Calculated properties

DFT (r2SCAN) predicts that Rh7Sn3 in C2/m (external pressure of 3 GPa) has a longest distance from Rh to its first shell of neighbours of 2.911 Å and a change in volume of -1.390 %.